Calculated properties

According to Boltzmann equation in PET-MAD, on a structure that the potential relaxed and DFT didn't, NaLiBeF4 (R-3) (temperature: 300) has an average phonon linewidth as a percentage of frequency at room temperature from a BTE calculation with a machine learning potential (MLP) of 8.5 %.